When holes in tetragonal MgZnO2 (I-42d, tetragonal) is calculated with r2SCAN + spin-orbit coupling, the thermoelectric power (TEP) at 600 K with doping of 1e+18 per cubic centimetre is 830 uV/K, the thermoelectric power (TEP) at 600 K with doping of 1e+19 per cubic centimetre is 632 uV/K, the thermoelectric power (TEP) at 600 K with doping of 1e+20 per cubic centimetre is 434 uV/K and the thermoelectric power (TEP) at 600 K with doping of 1e+21 per cubic centimetre is 244 uV/K.
When a native sulfur interstitial (S_i) in orthorhombic Cs3AsS4 (Pnma, orthorhombic) (in the growth that favours it most) is calculated with r2SCAN+rVV10 with HSE06 band edges, the formation energy at the VBM for charge state +2 is -0.75 eV, the formation energy at the VBM for charge state +1 is -0.37 eV, the formation energy at the VBM for charge state 0 is 0.25 eV, the formation energy at the VBM for charge state -1 is 3.33 eV and the formation energy at the VBM for charge state -2 is 6.47 eV.